compound; symmetry; theory; remark; result; experimental value
K8OsTa7O23N; P4mm, No. 99; r²SCAN; -; "D_calc 7.03 g/cm³; energy above the lowest-energy combination of other phases 40 meV atom⁻¹; E_coh 6.18 eV/atom"; -
V3MoO6; R3, No. 146; r²SCAN+U; -; "D_calc 5.40 g/cm³; energy above the lowest-energy combination of other phases 14 meV atom⁻¹"; -
RaBeSiS4; I222; r²SCAN; -; "D_calc 3.71 g/cm³; energy above the lowest-energy combination of other phases -5 meV atom⁻¹; E_coh 4.55 eV/atom"; -
LuCr2Mo5O12; P1, No. 1; r²SCAN+U; -; "D_calc 6.78 g/cm³; energy above the lowest-energy combination of other phases 44 meV atom⁻¹"; -
CrGe2; P6_222, No. 180; r²SCAN; -; "D_calc 7.12 g/cm³; energy above the lowest-energy combination of other phases 188 meV atom⁻¹; E_coh 3.57 eV/atom; density of states at the Fermi energy 0.45 per eV per atom"; -
Bi2O3; Fd-3m; r²SCAN+rVV10; -; "D_calc 8.85 g/cm³; energy above the lowest-energy combination of other phases 48 meV atom⁻¹; E_coh 4.03 eV/atom"; "Bi2O3 (P21/c): cohesive energy = 1735.6 kJ/mol (298 K, enthalpy of atomisation at 298.15 K); Bi2O3 (monoclinic, P21/c): density = 9200 kg/m³, or 9.2 g/cm³"
Co2VSn; Fm-3m; r²SCAN; -; "D_calc 8.95 g/cm³; energy above the lowest-energy combination of other phases -2 meV atom⁻¹; E_coh 4.43 eV/atom; density of states at the Fermi energy 0.91 per eV per atom"; -
Zn3Ga; I4/mmm, No. 139; r²SCAN; elastically unstable; D_calc 7.32 g/cm³; -